When the La self-interstitial (La(i)) in lanthanum oxytelluride (La2O2Te) (space group I4/mmm) (in the growth that favours it most) is calculated with r2SCAN with HSE06 band edges (remark: further charges may be stable), the formation energy with the Fermi level at midgap is 4.64 eV.
We ran HSE06+SOC on hole carriers in AlO6ScY2 (space group P2_1/c) and found that its absolute Seebeck coefficient S(T = 600 K) at doping level N = 1e+18 cm⁻³ is 725 μV K⁻¹, its absolute Seebeck coefficient S(T = 600 K) at doping level N = 1e+19 cm⁻³ is 528 μV K⁻¹, its absolute Seebeck coefficient S(T = 600 K) at doping level N = 1e+20 cm⁻³ is 335 μV K⁻¹ and its absolute Seebeck coefficient S(T = 600 K) at doping level N = 1e+21 cm⁻³ is 172 μV K⁻¹.
We ran r²SCAN on Ca6Pt5Au (space group Immm) and found that its Ca-3d N(E_F) per eV per Ca atom is 0.094, its Pt-5d N(E_F) per eV per Pt atom is 0.074 and its Au-5d N(E_F) per eV per Au atom is 0.019.
We ran r2SCAN+rVV10 on I6Na2Pt (space group R-3) and found that its minimum platinum–iodine bond distance d_min is 2.70 Å and its minimum sodium–iodine bond distance d_min is 3.16 Å.
When Cu2Au8Al (space group C2/m) is calculated with r²SCAN, the interband contribution to ε_2 at 3 eV is 8.3 and the interband contribution to ε_2 at 5 eV is 5.0.
We ran HSE on W incorporated on the Ta sublattice (W(Ta)) in magnesium tantalate (MgTa2O6) (space group Pbcn) and found that its E(+1/0) - E_VBM is 3.71 eV, its E_CBM - E(+1/0) is 2.05 eV, its E(0/-1) - E_VBM is 4.93 eV, its E_CBM - E(0/-1) is 0.82 eV, its E(-1/-2) - E_VBM is 5.24 eV and its E_CBM - E(-1/-2) is 0.52 eV.
We ran r²SCAN on FeGeRu4Zn2 (space group P4/mmm) and found that its germanium electric field gradient (V_zz) is 0.16 ×10²¹ V/m², its Ge quadrupolar asymmetry parameter η_Q is 0.76, its Ge NQCC (absolute value) is 0.766 MHz and its position of the highest-frequency peak in the germanium NQR spectrum is 0.121 MHz.
We ran r²SCAN on nickeline (NiAs) (space group P63/mmc) and found that its formation energy from the elements is -0.3 eV/atom. In experiments on NiAs (P63/mmc), the formation enthalpy is -72 kJ/mol (hexagonal, 298 K).
When NNb6P2 (space group C2/m) is calculated with r²SCAN, the formation energy from the elements is -0.9 eV/atom.
We ran r²SCAN on Rb6H4IBr (space group C2/m) and found that its frequency of the lowest Γ-point optical mode (negative values denote imaginary frequencies) is 33.10 cm⁻¹, its average ε_∞ is 2.631 and its n_avg (long-wavelength limit, mean over directions) is 1.622.
When V2O5 (space group P4/n) is calculated with r2SCAN+U, the mass per unit volume is 3.41 g/cm³. Experiment gives V2O5 (Pmmn) a density of 3.36 g/cm³ (293 K).
When CoMnAlO4 (space group P4122) is calculated with r2SCAN+U shifted to the HSE06 gap, the n(0) is 2.11, the electronic part of the relative permittivity (ε_el) is 4.44, the index of refraction at 589 nm is 2.20, the Δn(λ → ∞) is 0.005, the optical anisotropy Δn (589 nm) is 0.011 and the Abbe number V_d is 13.
When Se4SiSr2 (space group P2_1/c) is calculated with r2SCAN+rVV10, the formation energy from the elements is -1.6 eV/atom.
We ran r2SCAN with HSE06 band edges on Si on Ga's site in Ga2Si2O7 (space group P21/c) (remark: further charges may be stable) and found that its E(+1/0) - E_VBM is 4.64 eV and its E_CBM - E(+1/0) is 1.19 eV.
We ran r²SCAN on La6O12W (space group R-3) (at 600 K) and found that its ω at 50% κ_ph accumulation (100 nm grains) is 55 cm⁻¹ and its ω at 90% κ_ph accumulation (100 nm grains) is 166 cm⁻¹.
We ran r2SCAN+SOC on hole carriers in Ba2BiO4 (space group P1) (remark: The undoped crystal's own electrons and holes change the coefficient by 10 μV/K or more up to 10¹⁹ per cm³ at 300 K, up to 10²⁰ at 600 K and up to 10²⁰ at 900 K, and the second set's often at heavier doping and lower temperature too. Those values, of which some even have their sign reversed, hang on the gap, and on giving electrons and holes the same relaxation time. r2SCAN usually makes a gap too narrow. HSE06 gives these bands a gap of 0.59 eV) and found that its absolute Seebeck coefficient S(T = 600 K) at doping level N = 1e+18 cm⁻³ is -103 μV K⁻¹, its absolute Seebeck coefficient S(T = 600 K) at doping level N = 1e+19 cm⁻³ is -18 μV K⁻¹, its absolute Seebeck coefficient S(T = 600 K) at doping level N = 1e+20 cm⁻³ is 187 μV K⁻¹ and its absolute Seebeck coefficient S(T = 600 K) at doping level N = 1e+21 cm⁻³ is 42 μV K⁻¹.
We ran r2SCANh on ScInO3 (space group Pmn21) and found that its computed minimum direct band gap is 3.985 eV.
We ran r²SCAN on CuGa2N5Si2 (space group P2_1) and found that its volume is 10 Å^3/atom.
We ran PBE0 on a C–S defect pair (C(O)–S(O)) in low quartz (silica) (remark: C_O–S_O(-2) has rearranged away from the named sites) and found that its association energy for C(O)′′ + S(O)× ⇌ (C(O)–S(O))′′ (isolated defects minus complex) is 1.49 eV.
When AlFeO5Ti (space group Cmc2_1) is calculated with r2SCAN+U, the site magnetic moment (max.) is 3.88 Bohr magnetons, the magnetic polarization J is 0.00 T and the energy advantage of parallel spin alignment over the best alternative arrangement is -95 meV per magnetic atom.
We ran SevenNet-l3i5 (machine-learned potential) on Ag3BiSe4 (space group P-43m) and found that its longitudinal wave speed c_L in a polycrystal is 2.850 km s⁻¹, its S-wave velocity of the polycrystalline material is 1.077 km s⁻¹ and its Debye temperature from elastic wave velocities is 117.9 K.
We ran r2SCAN+U on U(PO4)(OH) (space group Cmce) and found that its 3p orbital population per P atom (occupied states) is 1.0, its P 3p-band center vs. VBM (occupied states) is -6.64 eV, its 2p orbital population per O atom (occupied states) is 4.9 and its O 2p-band center vs. VBM (occupied states) is -4.25 eV.
We ran r²SCAN on Ca4CeN4 (space group C2/m) and found that its minimum calcium–nitrogen bond distance d_min is 2.37 Å and its minimum cerium–nitrogen bond distance d_min is 2.42 Å.
When largely disordered HfLa/ZrO2 is calculated with r2SCAN with HSE06 band edges (remark: a learned potential made the glass; doubtful), the hole Schottky barrier is 4.396 eV.